Calculated properties

## MgMn2Rh3 (space group P4/mmm)
r2SCAN+SOC results
D(E) averaged from about 0.2 eV below to about 0.2 eV above E_F: 0.922 states/eV per atom
maximum local spin moment: 3.748 Bohr magnetons
largest single-atom μ_orb (magnitude): 0.018 Bohr magnetons

## CuAu3Sn4Sb4 (space group P-43m)
DFT (r2SCAN) results
mean atomic volume: 25.4 Å³/atom

## EuCr(PO4)2 (space group C2/c)
hybrid DFT (HSE06) results
max. abs. magnetic moment per Eu atom (within atomic spheres): 5.95 Bohr magnetons
max. abs. magnetic moment per Cr atom (within atomic spheres): 2.38 Bohr magnetons

## CuAl5Se8 (space group F-43m)
HSEsol results
calculated minimum direct band gap: 1.75 eV
volumetric mass density: 4.82 g/cm3
E_hull (compound itself excluded from the hull): 11 meV per atom

## ZrCuGe (space group P63/mmc)
DFT (PBEsol) results
lowest q = 0 optical phonon frequency ν_opt (minus sign if imaginary): 74.02 cm-1

## tetragonal NiSi3P4(102) grown on HfO2(110) [Pca2_1]
r2SCAN+rVV10 results
work of separation (WoS): 1.91 J/m^2
minimum atom–atom distance between film and substrate: 1.66 Å
interface dipole Δ: 2.19 eV

## Ba4AgTi3O12 (space group Im-3m)
DFT (r2SCAN) results
heat of formation: -2.83 eV/atom

## Ag2MgSiS4 (space group I-4)
DFT (r2SCAN) results
average on-site harmonic force constant for silver: 43 N/m
average on-site harmonic force constant for magnesium: 110 N/m
average on-site harmonic force constant for silicon: 292 N/m
average on-site harmonic force constant for sulfur: 154 N/m

## Tl2RhCl6 (space group R-3)
r2SCAN+rVV10 results
net magnetic moment μ: 0.10 μ_B/atom

## BaMgGeSe4 (space group P4/nbm)
DFT (r2SCAN) results
lowest q = 0 optical phonon frequency ν_opt (minus sign if imaginary): 32.70 cm-1
average electronic part of the relative permittivity: 4.583
n_∞ (orientational average): 2.141
double refraction (n_e − n_o): 0.007

## Sc5CSe4 (space group I4/m), neutral carbon interstitial, 30-atom supercell
AM05 results
D(E) averaged from about 0.4 eV below to about 0.4 eV above E_F: 0.414 states/eV per atom

## orthorhombic TiPd martensite
DFT (r2SCAN) results
percent expansion of the a axis for 1% volume expansion: 0.30
axial strain ε_b (%) at a volume strain of 1%: 0.36
percent expansion of the c axis for 1% volume expansion: 0.34